Calculated properties

Nb₈In₇AuF₄₈ in R3̄ was studied in r2SCAN, where its unit cell volume (hexagonal axes, 192 atoms) equals 3592 Å³.
Within HSEsol, Ag₃SrBa₂P₃ in P6̄2m is found to have a unit cell volume (Z = 1) of 221.0 Å³ and a volume per atom of 24.56 Å³.
Within HSE06, Ti₄Si₃Pd in P4/mmm is found to have a unit cell volume (8 atoms) of 115.8 Å³.
Within r2SCAN, Sb₄O₇ in P1̄ is found to have a unit cell volume (Z = 2) of 327.1 Å³ and a volume per atom of 14.87 Å³.
ZnPd2In in Fm-3m was studied in r2SCAN, where its unit cell volume equals 252.0 Å³ and its number of formula units Z equals 4.
BiSbP₂O₈ in Pm was studied in r2SCAN+D4, where its unit cell volume (12 atoms) equals 160.5 Å³.
Al₂ZnSi₂ in P2/c was studied in r2SCAN, where its unit cell volume equals 1396 Å³ and its number of atoms in the cell equals 80.
HfO₂ in P2₁2₁2 was studied in r2SCAN, where its unit cell volume (12 atoms) equals 130.3 Å³ and its volume per atom equals 10.86 Å³.
C4N5S3 in P-1 was studied in r2SCAN+rVV10, where its unit cell volume (Z = 2) equals 325.4 Å³.
Within r2SCAN, ReSc₃O in C2/m is found to have a unit cell volume of 324.2 Å³ and a number of atoms in the cell of 20.
Within SevenNet-l3i5 (machine-learned potential), YBO2S in Cmc21 is found to have a unit cell volume (20 atoms) of 377.6 Å³.
Within r2SCAN, SrSi₄N₆ in Cm is found to have a unit cell volume (22 atoms) of 258.5 Å³ and a volume per atom of 11.75 Å³.